Formula & Symmetry & Theory & Maximum ρλ over the transport axes [×10⁻¹⁶ Ω m²] \\
\hline
Sr$_2$Ag$_4$Sn$_3$Bi & P$\bar{4}$m2, No. 115 & r²SCAN & 25.8 \\
Hf$_5$In$_2$ & C2/m, No. 12 & r²SCAN & 26.0 \\
SrPd$_2$In$_2$ & C2/m, No. 12 & r²SCAN & 24.4 \\
NiRh$_3$Ge$_4$ & Pm, No. 6 & r²SCAN & 72.3 \\